Simulation summary

Ge₆SnSe₈ (R3̄, No. 148) was studied in r2SCAN+rVV10, where its unit cell volume (hexagonal axes) equals 1165 Å³ and its number of atoms in the cell equals 45.
CaNbB4 (P6/mmm) was studied in PBEsol, where its conventional cell volume equals 123.8 Å³ and its number of atoms in the cell equals 12.
Within PBE, AlY₂N₃ (P3̄m1, No. 164) is found to have a cell volume V (6 atoms) of 75.83 Å³.
NpGdRa₂O₆ (Fm3̄m, No. 225) was studied in r2SCAN+U, where its unit-cell volume (Z = 4) equals 693.2 Å³.
Sr7CaMn5Ti3O24 (Cm) was studied in r2SCAN+U, where its conventional cell volume equals 900.8 Å³, its number of atoms in the cell equals 80 and its volume per atom equals 11.26 Å³.
NiRb₃H₆ (Fm3̄m, No. 225) was studied in N12, where its cell volume (Z = 4) equals 645.7 Å³ and its volume per atom equals 16.14 Å³.
MoSTe (R3m, No. 160) was studied in PBE+D3(BJ), where its unit cell volume (hexagonal axes) equals 182.4 Å³ and its number of formula units Z equals 3.
Ge₂Si₂C (R3m, No. 160) was studied in LDA, where its conventional cell volume (hexagonal axes, Z = 6) equals 485.8 Å³.
TlKO (C2/m, No. 12) was studied in vdW-DF2, where its unit-cell volume equals 313.6 Å³ and its number of atoms in the cell equals 12.
Within PBE+D3(BJ), ReTaS₄ (P6̄m2, No. 187) is found to have a unit-cell volume of 107.5 Å³ and a number of formula units Z of 1.
Within r2SCAN+rVV10, Sn₃O₅ (C2/c, No. 15) is found to have a volume of the conventional unit cell (Z = 8) of 905.0 Å³.
Within r2SCAN0, Rb2LiAlF6 (Fm-3m) is found to have a volume of the conventional unit cell of 517.2 Å³ and a number of atoms in the cell of 40.
pyrite-type manganese diselenide was studied in r2SCAN, where its unit cell volume (Z = 4) equals 262.9 Å³.
Ca2MgWO6 (P21/c) was studied in r2SCAN, where its conventional cell volume equals 230.6 Å³, its number of formula units Z equals 2 and its volume per atom equals 11.53 Å³.
V₄Mn₃Cs₄O₁₅ (C2/m, No. 12) was studied in r2SCAN, where its unit-cell volume equals 975.0 Å³ and its number of atoms in the cell equals 52.
Within r2SCAN, LaHSe (P63/mmc) is found to have a unit cell volume (Z = 2) of 118.9 Å³.
InScTe₃ (Cmc2₁, No. 36) was studied in r2SCAN, where its unit cell volume (20 atoms) equals 688.2 Å³.
ZrSiC2 (P63mc) was studied in PET-OMAD-S (machine-learned potential), where its volume of the conventional unit cell equals 105.9 Å³ and its number of formula units Z equals 2.
Ca₃Sr₄ (I4/mmm, No. 139) was studied in PET-MAD-S 1.6 (machine-learned potential) (remark: doubtful: it relaxed to a cell whose proportions differ from the given one's by over 8%), where its cell volume equals 702.9 Å³ and its number of atoms in the cell equals 14.
Within HSE06, ε-Ag3Sn (Pmmn) is found to have a conventional cell volume (Z = 2) of 152.5 Å³ and a volume per atom of 19.07 Å³.
tetragonal perovskite lead titanium oxide was studied in PET-OMat-S (machine-learned potential), where its unit cell volume equals 70.13 Å³ and its number of formula units Z equals 1.
SnScTe₃ (P2₁/m, No. 11) was studied in r2SCAN+rVV10, where its volume of the unit cell equals 316.7 Å³, its number of atoms in the cell equals 10 and its volume per atom equals 31.67 Å³.
Within rev-vdW-DF2, Ge₂SSe (Pmn2₁, No. 31) is found to have a volume of the unit cell of 178.3 Å³, a number of formula units Z of 2 and a volume per atom of 22.28 Å³.
Within r2SCAN, Ga₂BeRu₂La (P4/mmm, No. 123) is found to have a volume of the conventional unit cell of 103.1 Å³, a number of atoms in the cell of 6 and a volume per atom of 17.19 Å³.